| compound | space group | functional | free-carrier plasma frequency [eV] | root mean square (RMS) electron velocity on the Fermi surface [×10⁵ m/s] | figure of merit ρ0λ [×10⁻¹⁶ Ω m²] | minimum plasma frequency [eV] | plasma frequency along the direction where it is highest [eV] | ρλ along the most favorable axis [×10⁻¹⁶ Ω m²] |
|---|---|---|---|---|---|---|---|---|
| Ag2Mg2Ca | I4/mmm | DFT-r2SCAN | 6.24 | 8.80 | 11.7 | 6.07 | 6.32 | 11.4 |
| Al2YLa3 | Pmc2_1 | DFT-r2SCAN | 1.92 | 2.12 | 30.5 | 1.74 | 2.19 | 26.0 |
| ZnRu2Hf3 | P4/mmm | DFT-r2SCAN | 2.16 | 4.94 | 58.2 | 2.08 | 2.19 | 57.0 |
| Cu5Pd5Ca2 | Pmmm | DFT-r2SCAN | 4.78 | 6.86 | 15.4 | 4.54 | 5.03 | 14.2 |
| Bi2PtPd | P-3m1 | DFT-r2SCAN | 6.87 | 9.14 | 10.2 | 6.04 | 7.26 | 9.06 |
| Ni12Ti3Sb | P4/mmm | DFT-r2SCAN | 1.76 | 1.79 | 31.8 | 0.95 | 2.04 | 23.6 |
| RuMgB | Fddd | DFT-r2SCAN | 3.06 | 4.61 | 25.6 | 2.90 | 3.27 | 22.6 |
| V6Au | R-3 | DFT-r2SCAN | 3.02 | 2.41 | 14.6 | 2.83 | 3.11 | 14.1 |